DFT results

W2MnRu3 (P4/mmm) by PBEsol (remark: not the ground state) → unit cell volume 82.32 Å³, number of formula units Z 1
RuCuAl4 (R-3m) by MACE-MPA-0 (machine-learned potential) → unit cell volume (hexagonal axes) 300.5 Å³, number of formula units Z 3, volume per atom 16.69 Å³
FeCo4Ga (C2/m) by r2SCAN → unit cell volume (12 atoms) 137.8 Å³, volume per atom 11.48 Å³
Pd9AgZn2 (P4/mmm) by r2SCAN → unit cell volume (Z = 1) 177.8 Å³, volume per atom 14.82 Å³
LaHfNi2Si2 (P-3m1) by r2SCAN → unit cell volume 105.5 Å³, number of atoms in the cell 6, volume per atom 17.58 Å³
Zn2CdSe3 (Cmc2_1) by PBEsol → unit cell volume 581.6 Å³, number of formula units Z 4
MgZn3Se4 (P-43m) by r2SCAN → unit cell volume 188.9 Å³, number of formula units Z 1, volume per atom 23.61 Å³
ScPdGa (P-6m2) by HSE06 → unit cell volume (Z = 1) 52.49 Å³
ScIn7O12 (R3) by r2SCAN → unit cell volume (hexagonal axes) 757.8 Å³, number of formula units Z 3, volume per atom 12.63 Å³
Fe4Mo2O9 (P-1) by r2SCANh → unit cell volume 313.2 Å³, number of atoms in the cell 30, volume per atom 10.44 Å³
Ba5Ta2O9I2 (P6_3/mmc) by r2SCAN → unit cell volume (Z = 2) 837.4 Å³
Ba5GaAt5 (C2/m) by r2SCAN+rVV10 → unit cell volume (Z = 2) 1095 Å³